formula & symmetry & theory & cell volume V [Å³] & number of atoms in the cell & volume per atom [Å³] \\
\hline
Ga$_{2}$AlPSb$_{2}$ & P3m1, no. 156 & r2SCAN meta-GGA & 157.0 & 6 & 26.16 \\